Calculated properties

At the r²SCAN+rVV10 level, the 237Np Mössbauer spectrum of monoclinic Ba₂InNpS₆ in P2₁/c shows a Np isomer shift relative to NpAl₂ of -21 mm/s.

At the r²SCAN+rVV10 level, the 237Np Mössbauer spectrum of rhombohedral Cs₃Ho₃NpS₈ in R3̄m shows a Np isomer shift relative to NpAl₂ of -5 mm/s.

According to r²SCAN+rVV10, the 237Np Mössbauer spectrum of rhombohedral LiTl₄Np₃Te₈ in R3̄m has a Np isomer shift relative to NpAl₂ of 13 mm/s.

At the r²SCAN+rVV10 level, the 237Np Mössbauer spectrum of monoclinic NpBr₃·6H₂O in P2/c shows a Np isomer shift relative to NpAl₂ of 33 mm/s.